Calculated properties

tetragonal HfTaAl<sub>6</sub> intermetallic (P4/mmm, tetragonal)
functional: DFT-r2SCAN
plasma energy ħω_p: 3.11 eV
root-mean-square Fermi velocity: 5.45 ×10⁵ m/s
figure of merit ρ<sub>0λ</sub>: 29.2 ×10⁻¹⁶ Ω m²
minimum plasma energy ħω_p: 2.71 eV
plasma frequency along the direction where it is highest: 3.30 eV
ρ × λ (best axis): 26.4 ×10⁻¹⁶ Ω m²

trigonal actinium nickel technetium oxide (AcNiTcO<sub>6</sub>) (P312, trigonal)
functional: r2SCAN+U
number of electrons in occupied 4d states per Tc atom: 4.1
technetium 4d band centre (filled states only, valence band top at zero): -5.54 eV
number of electrons in occupied 2p states per O atom: 4.8
oxygen 2p band centre (filled states only, valence band top at zero): -3.02 eV

orthorhombic Ca<sub>2</sub>GeO<sub>4</sub> (Pnma, orthorhombic)
functional: DFT-r2SCAN
root-mean-square displacement of Ca along one axis at 298 K: 0.083 angstrom
root-mean-square displacement of Ge along one axis at 298 K: 0.070 angstrom
root-mean-square displacement of O along one axis at 298 K: 0.087 angstrom

tetragonal zirconium ruthenium platinum antimonide (Zr<sub>2</sub>RuPtSb<sub>2</sub>) (I-42d, tetragonal), holes in the valence band
functional: HSE06 + spin-orbit coupling
maximum power factor per unit relaxation time (PF/τ) at 300 K: 20 ×10¹⁰ W/(m K² s)
maximum power factor per unit relaxation time (PF/τ) at 600 K: 53 ×10¹⁰ W/(m K² s)
maximum power factor per unit relaxation time (PF/τ) at 900 K: 78 ×10¹⁰ W/(m K² s)